## La3Mg3Pd2Au (P-62m)
r2SCAN results
G-modulus: 23.1 GPa
modulus of elasticity in tension: 61.6 GPa
Poisson's ratio ν: 0.34
mass density: 6.80 g/cm³
incompressibility K: 62.7 GPa
AU: 0.26

## C11b tungsten disilicide, dilute B atom occupying a Si lattice site
r2SCAN results
remark: with a chemical potential of -0.46 eV for the replaced atom
enthalpy of solution from the pure element: 1.03 eV

## LaMgMnSnO6 (Pc)
r2SCAN+U results
volume per atom: 12.0 A^3/atom

## MnThSe3 (Cmcm)
r2SCAN results
Mn root mean square displacement (1D RMSD) at 0 K: 0.057 angstrom
Th root mean square displacement (1D RMSD) at 0 K: 0.032 angstrom
Se root mean square displacement (1D RMSD) at 0 K: 0.042 angstrom

## (NH4)2Mn(H2P2O7)2·2H2O (P-1)
r2SCAN + spin-orbit coupling results
spin part of the magnetisation: 0.16 T

## Rb6H4Se (Cmcm)
r2SCAN+rVV10 results
distance to the convex hull: 30 meV atom⁻¹
cohesive energy: 2.07 eV per atom
mass density: 3.01 g/cm³

## Zr3Pd3Sb4 (I-43d)
r2SCAN results
Zr root mean square displacement (1D RMSD) at 298 K: 0.084 angstrom
Pd root mean square displacement (1D RMSD) at 298 K: 0.082 angstrom
Sb root mean square displacement (1D RMSD) at 298 K: 0.079 angstrom

## IGZO (P2/m), Sn atom occupying a Ga lattice site adjacent to a N atom occupying an O lattice site, an ordered alloy
HSE06 results
metastable (+2/+1) defect level above the top of the valence band: 0.38 eV
metastable (+2/+1) defect level below the bottom of the conduction band: 2.61 eV

## SrIrGaSn (R3m)
r2SCAN results
ε2 at 0.5 eV excluding the intraband (Drude) term: 5.5
ε2 at 0.75 eV excluding the intraband (Drude) term: 9.1
ε2 at 1 eV excluding the intraband (Drude) term: 21
ε2 at 1.25 eV excluding the intraband (Drude) term: 28
ε2 at 1.5 eV excluding the intraband (Drude) term: 25
ε2 at 2 eV excluding the intraband (Drude) term: 11

## InGaF6 (P-31c)
r2SCAN results
distance to the convex hull: 7 meV atom⁻¹
cohesive energy: 4.17 eV per atom
mass density: 4.92 g/cm³

## CsPuIrO6 (C2/m)
r2SCAN+U results
formation energy: -1.90 eV per atom

## CuGa2AsTe2 (I-4m2)
r2SCAN+rVV10 results
αV/3 at room temperature: 8.0 ppm/°C
mean CLTE, 300 K to 1000 K: 8.4 ppm/°C
fully quasi-harmonic thermal expansion coefficient at room temperature: 8.3 ppm/°C
average Gruneisen parameter at room temperature: 0.96
isochoric temperature derivative of pressure at room temperature: 1.5 MPa/K
relative volume increase due to zero-point motion: 0.38 % of volume

## Bi2GeTe4 (C2/m)
MACE-MPA-0 (machine-learned potential) results
min. optical phonon freq. at Γ (imag. as negative): 28.78 cm-1

## CsRbAgP (P21/m)
r2SCAN+rVV10 results
occupation n_5p per Cs atom: 5.9
cesium 5p band centre (filled states only, valence band top at zero): -9.73 eV
occupation n_4p per Rb atom: 6.0
rubidium 4p band centre (filled states only, valence band top at zero): -12.22 eV
occupation n_4d per Ag atom: 9.8
silver 4d band centre (filled states only, valence band top at zero): -4.15 eV

## KIrZnH6 (P312)
r2SCAN results
⟨q_Bader⟩(K): 0.84 e
⟨q_Bader⟩(Ir): 0.16 e
⟨q_Bader⟩(Zn): 0.94 e
⟨q_Bader⟩(H): -0.32 e

## LaNiInRuO6 (P-1)
r2SCAN+U results
mass density: 7.22 g/cm³

## ZnCdSn2P2As2 (C2)
r2SCAN results
hole effective mass (harmonic mean over directions): 0.114 m0
highest zone-center phonon frequency of the computed cell: 328.2 cm-1
mixing energy relative to CdSnPAs and ZnSnPAs in the I212121 structure: 6.837 meV atom⁻¹

## alpha-alumina, Ga atom occupying an Al lattice site adjacent to a C atom occupying an Al lattice site
PBE0 results
remark: C_Al–Ga_Al(-1) has rearranged away from the named sites
metastable (0/-1) defect level above the top of the valence band: 5.16 eV

## BaSr4Te5 (I4/mmm), at 600 K
r2SCAN+rVV10 results
phonon thermal conductivity along the a axis: 3.6 W/(m K)
κL along b: 3.6 W/(m K)
phonon thermal conductivity parallel to c: 2.3 W/(m K)

## copper aluminum ditelluride (Pm), CB electrons
HSE06 + spin-orbit coupling results
S (600 K, doping 1e+18 cm⁻³): -546 uV/K
S (600 K, doping 1e+19 cm⁻³): -351 uV/K
S (600 K, doping 1e+20 cm⁻³): -173 uV/K
S (600 K, doping 1e+21 cm⁻³): -71 uV/K

## RbCuPuTeSe2 (P21/m)
r2SCAN+rVV10 results
shortest Cu–Se distance: 2.50 angstrom
shortest Cu–Te distance: 2.61 angstrom
shortest Pu–Se distance: 2.82 angstrom
shortest Rb–Se distance: 3.43 angstrom

## Ag3ThBr2Cl6 (C2/m)
r2SCAN+rVV10 results
reflectivity (450 nm): 11 %
reflectivity (550 nm): 10 %
reflectivity (633 nm): 8 %
reflectivity (650 nm): 8 %

## Ag4Zn4Al (I4/mmm)
r2SCAN results
ε2 at 3 eV excluding the intraband (Drude) term: 9.2
ε2 at 5 eV excluding the intraband (Drude) term: 2.8

## Hf3Ni3As4 (I-43d), at 600 K
r2SCAN results
κ_lat: 1.6 W/(m K)
isotope-pure lattice thermal conductivity (LTC): 1.6 W/(m K)
lattice thermal conductivity κL for 100 nm grains: 1.2 W/(m K)
lattice thermal diffusivity αL: 0.61 mm²/s
CV/V: 2.58 MJ/(m³ K)
heat-capacity-weighted anharmonic linewidth (% of frequency): 2.6